Calculated properties

Bi3In4Sb (space group P-43m) by r²SCAN+rVV10 => unit cell volume 296.2 Å³, number of atoms in the cell 8, volume per atom 37.02 Å³
CHf2N2W (space group P3m1) by PET-MAD-S 1.6 (machine-learned potential) => cell volume V (6 atoms) 68.36 Å³, volume per atom 11.39 Å³
Sr2PdZn3Ge4 (space group P-4m2) by r2SCAN => cell volume V 201.2 Å³, number of formula units Z 1
GeSi2Sn (space group R3m) by PBEsol => volume of the conventional unit cell (hexagonal axes, 12 atoms) 289.0 Å³, volume per atom 24.08 Å³